DFT results

AgBiSr2 (space group P4/mmm)
functional: r2SCAN+rVV10
convex hull distance ΔE_hull: 137 meV/atom
cohesive energy: 3.07 eV atom⁻¹
density of states at the Fermi level: 0.30 per eV per atom
unrenormalized Sommerfeld coefficient γ_0: 2.84 mJ/(mol K²)
ρ: 6.44 g/cm³
ΔH_f (incl. SOC): -0.660 eV atom⁻¹

C3In2N3Zr8 (space group P-3m1)
functional: r²SCAN
convex hull distance ΔE_hull: 31 meV/atom
cohesive energy: 6.73 eV atom⁻¹
density of states at the Fermi level: 0.25 per eV per atom
unrenormalized Sommerfeld coefficient γ_0: 9.3 mJ/(mol K²)
ρ: 7.06 g/cm³

Mg4S8Y3 (space group C2/m)
functional: r²SCAN
convex hull distance ΔE_hull: 73 meV/atom
cohesive energy: 4.79 eV atom⁻¹
density of states at the Fermi level: 0.15 per eV per atom
unrenormalized Sommerfeld coefficient γ_0: 5.2 mJ/(mol K²)
ρ: 3.30 g/cm³

As4PdRh3Sr2 (space group P-4m2)
functional: r²SCAN
convex hull distance ΔE_hull: 47 meV/atom
cohesive energy: 4.39 eV atom⁻¹
density of states at the Fermi level: 0.57 per eV per atom
unrenormalized Sommerfeld coefficient γ_0: 13.5 mJ/(mol K²)
ρ: 7.74 g/cm³

Y10SiSb5 (space group Pmc21)
functional: r2SCAN+rVV10
convex hull distance ΔE_hull: 5 meV/atom
cohesive energy: 4.96 eV atom⁻¹
density of states at the Fermi level: 0.68 per eV per atom
unrenormalized Sommerfeld coefficient γ_0: 25.6 mJ/(mol K²)
ρ: 5.78 g/cm³
ΔH_f (incl. SOC): -1.070 eV atom⁻¹

Hf2RhTa2 (space group I4/mmm)
functional: r²SCAN
convex hull distance ΔE_hull: 18 meV/atom
cohesive energy: 7.19 eV atom⁻¹
density of states at the Fermi level: 0.93 per eV per atom
unrenormalized Sommerfeld coefficient γ_0: 10.95 mJ/(mol K²)
ρ: 14.91 g/cm³
ΔH_f (incl. SOC): -0.374 eV atom⁻¹

Cs2Ce3S6 (space group C2/m)
functional: r2SCAN+rVV10
convex hull distance ΔE_hull: 10 meV/atom
cohesive energy: 5.12 eV atom⁻¹
density of states at the Fermi level: 1.26 per eV per atom
unrenormalized Sommerfeld coefficient γ_0: 32.7 mJ/(mol K²)
ρ: 3.98 g/cm³

Ba2Ga7In (space group P-4m2)
functional: r²SCAN
convex hull distance ΔE_hull: 10 meV/atom
cohesive energy: 3.13 eV atom⁻¹
density of states at the Fermi level: 0.23 per eV per atom
unrenormalized Sommerfeld coefficient γ_0: 5.3 mJ/(mol K²)
ρ: 6.26 g/cm³